* B20 manganese monogermanide: r2SCAN strain at the best match to Si(111) that keeps its symmetry 2.9 %, smallest cell that fits Si(111) within 2% 167 Å², strain at the best simple match to Si(111) that keeps its symmetry 2.9 %, strain at the best simple match to Si(111) 2.9 %